Compound & Space group & Theory & Remark & Net magnetic moment per formula unit [μB] \\
\hline
KLaFe(CN)6 & P-31c & r2SCAN & - & 0.00 \\
KAu$_{3}$S$_{2}$ & R-3m & r²SCAN+rVV10 & - & 0.00 \\
CoCu4In & F-43m & LDA & another spin order may be lower & 0.92 \\
Fe$_{2}$IrCo & Cmmm & PBE & another spin order may be lower & 7.73 \\
TaWCN & Pmm2 & r2SCAN & - & 0.00 \\
NpP$_{2}$S$_{6}$ & P4$_{2}$/m & r²SCAN+rVV10 & - & 0.00 \\
IrSbTe & P213 & r²SCAN+D4 & - & 0.00 \\
CsAl(CN$_{2}$)$_{2}$ & Pnma & r²SCAN+rVV10 & - & 0.00 \\
NiGaSbS$_{4}$ & Pnma & r²SCAN+rVV10 & - & 0.00 \\
PrCd$_{3}$P$_{3}$ & P6$_{3}$/mmc & r2SCAN & 4f moments left out & 0.00 \\
GdY$_{3}$O$_{6}$ & Ia-3 & r2SCAN & the magnetic order is undecided & 7.0 \\
hexagonal lanthanum tribromide & - & r²SCAN+rVV10 & - & 0.00 \\